Computed values

- GaIn<sub>3</sub>Mg<sub>2</sub>O<sub>8</sub> [#166]: DFT (PBEsol) lowest zone-centre optic mode frequency (negative when imaginary) 84.43 cm^-1, mean clamped-ion dielectric constant 4.010, average κ<sub>L</sub> at 300 K 16.12 W m-1 K-1, in-plane (⊥ c) lattice thermal conductivity at 300 K 16.22 W m-1 K-1, lattice thermal conductivity κ<sub>L</sub> along c at 300 K 15.92 W m-1 K-1, directionally averaged lattice thermal conductivity at 300 K without isotope scattering 16.17 W m-1 K-1
- La<sub>2</sub>O<sub>2</sub>S (01-11) [P-3m1] on Sr<sub>2</sub>Si (001) [Pnma]: r2SCAN+rVV10 ideal work of separation (W<sub>sep</sub>) 0.64 J m⁻², shortest nearest-neighbor distance across the interface 2.39 Å, interface dipole (ID) 0.15 eV
- GaReSi [#129]: DFT (r2SCAN) ω<sub>LO</sub>,max 482 cm^-1
- RuVTa<sub>3</sub> [#12]: DFT (r2SCAN) Ru NQCC (absolute value) 46.9 MHz, highest NQR transition frequency for Ru 13.5 MHz
- Hf<sub>3</sub>Ba<sub>2</sub>Se<sub>8</sub> [#12]: r2SCAN+rVV10 EFG V<sub>zz</sub> (Ba) -10.5 ×10²¹ V/m², electric field gradient asymmetry η at the barium nucleus 0.09, Ba NQCC (absolute value) 59.9 MHz, highest NQR transition frequency for Ba 30.0 MHz
- B2 CoTi: DFT (r2SCAN) Re(ε) at 633 nm 14, imaginary part of the dielectric function at 633 nm 18
- Lu/Ge (111) stack: r2SCAN with HSE06 band edges n-type Schottky barrier 0.252 eV, p-type Schottky barrier 0.401 eV
- Mg2Ga2Se5 [P-3m1], electrons: r2SCAN + spin-orbit coupling (remark: The undoped crystal's own electrons and holes change the coefficient by 10 μV/K or more up to 10¹⁸ per cm³ at 900 K, and the second set's often at heavier doping and lower temperature too. Those values hang on the gap, and on giving electrons and holes the same relaxation time. r2SCAN usually makes a gap too narrow. HSE06 gives these bands a gap of 1.24 eV) peak τ-scaled power factor σS²/τ at 300 K 1.6 ×10¹⁰ W/(m K² s), peak τ-scaled power factor σS²/τ at 600 K 4.6 ×10¹⁰ W/(m K² s)
- WCuO<sub>3</sub>F<sub>2</sub> [#11], at p = 16 GPa: DFT (PBEsol) magnetic moment 0.14 μB per atom
- Cd3ZnBr8 [R-3m]: r2SCAN+rVV10 energy separation between the two highest valence bands 0.00 eV
- crystalline TiC in contact with a-Al<sub>2</sub>O<sub>3</sub>: r2SCAN with HSE06 band edges (remark: a learned potential made the glass; doubtful) p-type Schottky barrier 3.052 eV
- Be<sub>4</sub>CaCN<sub>2</sub> [#123]: hybrid DFT (HSE06) calculated minimum direct energy gap 2.21 eV
- Mn<sub>3</sub>CoO<sub>8</sub> [#166], absolute temperature 600 K: r2SCAN+U+rVV10 100 × F<sub>cubic</sub>/F<sub>harmonic</sub> at classical thermal displacements 18, percentage contribution of four-phonon processes to the scattering of heat-carrying phonons 7, coherences' conductivity κ<sub>C</sub> as a percentage of total lattice thermal conductivity 2
- CdAg<sub>2</sub>P<sub>2</sub>S<sub>6</sub> [#15], free-standing 2D crystal, 2-layer-thick film: rVV10 cleavage energy 0.38 J m⁻²
- NiCo<sub>2</sub>Zr [#63]: DFT (r2SCAN) density of states at the Fermi energy 0.67 per eV per atom
- PuPmO<sub>4</sub> [#166]: DFT (r2SCAN) abs(m<sub>s</sub>) on Pu (SOC, no 4f moments) 2.70 Bohr magnetons, total spin moment without the 4f contribution (with SOC) 2.90 μB per formula unit
- Zr<sub>2</sub>HfSiC<sub>4</sub> [#156], at p = 10 GPa: DFT (r2SCAN) effective mass of electrons 0.52 mₑ
- Rh<sub>8</sub>Nb [#139], (001)-oriented surface, 5.7 Å slab: DFT (r2SCAN) mean nearest-neighbour (NN) spacing 2.639 Å, height difference between the highest and lowest nuclei in the film 3.686 Å, shortest interatomic distance d<sub>min</sub> 2.619 Å
- Zn<sub>2</sub>AgMg<sub>8</sub> [#71]: DFT (r2SCAN) (remark: metallic, and in good metals electrons carry most of the heat) K/G 2.03, v<sub>l</sub> 4.95 km/s, transverse speed of sound 2.70 km/s, v<sub>m</sub> 3.01 km/s, θ<sub>D</sub> 331 K, amorphous limit of the lattice thermal conductivity 0.79 W m-1 K-1
- Mo<sub>2</sub>TaTi [#123]: DFT (r2SCAN) (remark: metallic, and in good metals electrons carry most of the heat) K/G 6.55, v<sub>l</sub> 4.83 km/s, transverse speed of sound 1.72 km/s, v<sub>m</sub> 1.95 km/s, θ<sub>D</sub> 230 K, amorphous limit of the lattice thermal conductivity 0.72 W m-1 K-1
- TlNaRb<sub>2</sub>I<sub>4</sub> [#10]: SevenNet-0+D3(BJ) (machine-learned potential) lowest zone-centre optic mode frequency (negative when imaginary) 22.26 cm^-1
- In in place of Si at the interface of NiSi(101) on Si(111), 1.95×10¹⁴ per cm²: DFT (r2SCAN) (remark: an idealized interface; this method failed its lab check) solute energy measured from the principal interface site (substitutional for Si, third NiSi atomic plane) 0.34 eV, energy at the Si site in bulk NiSi relative to the main interface site 1.07 eV
- AuSr<sub>16</sub>Tl<sub>15</sub>Br<sub>32</sub>Cl<sub>16</sub> [#3]: r2SCAN+rVV10 ΔH<sub>f</sub> -1.92 eV/atom
- CuPt-ordered GaAlAs2 [R3m], holes: r2SCAN + spin-orbit coupling S at carrier concentration 1e+18 cm⁻³ and T = 600 K 580 uV/K, S at carrier concentration 1e+19 cm⁻³ and T = 600 K 384 uV/K, S at carrier concentration 1e+20 cm⁻³ and T = 600 K 204 uV/K, S at carrier concentration 1e+21 cm⁻³ and T = 600 K 84 uV/K
- ZnCa<sub>2</sub>O<sub>3</sub> [#71], mobile holes (h⁺): r2SCAN + spin-orbit coupling S at carrier concentration 1e+18 cm⁻³ and T = 600 K 844 uV/K, S at carrier concentration 1e+19 cm⁻³ and T = 600 K 646 uV/K, S at carrier concentration 1e+20 cm⁻³ and T = 600 K 447 uV/K, S at carrier concentration 1e+21 cm⁻³ and T = 600 K 250 uV/K
- AlGaMgS<sub>4</sub> [#74]: DFT (r2SCAN) static dielectric constant ε<sub>0</sub> 12.0
- cinnabar HgTe: DFT (r2SCAN) ΔH<sub>f</sub> -0.17 eV/atom; vs lab value: HgTe (cubic, F-43m): formation enthalpy = -32.2 kJ/mol, or -0.167 eV/atom (298 K)
- Al<sub>7</sub>NiNb<sub>2</sub>Ti<sub>2</sub> [#44]: PET-OMat-S (machine-learned potential) ΔH<sub>f</sub> -0.40 eV/atom
- AuCs<sub>2</sub>Cl [#63], +1.2% (001) biaxial strain: PET-OMat-S+D3(BJ) (machine-learned potential) cell volume per atom 41.8 A^3/atom
- Ag<sub>2</sub>CaBaTe<sub>2</sub>F<sub>2</sub> [#99], at p = 3 GPa: DFT (PBEsol) cell volume per atom 20.9 A^3/atom
- a-Ca<sub>16.6</sub>O<sub>55.7</sub>Al<sub>18</sub>Ba<sub>3</sub>Y<sub>1.5</sub>B<sub>3.2</sub>Mg<sub>2</sub>: r2SCAN+rVV10 (remark: a learned potential made the glass) Born effective charge averaged over Y atoms 3.52 e
- tetragonal zircon VBiO<sub>4</sub> [#141], uniaxial [100] strain of -0.8%: MACE-MPA-0 (machine-learned potential) lowest zone-centre optic mode frequency (negative when imaginary) 71.61 cm^-1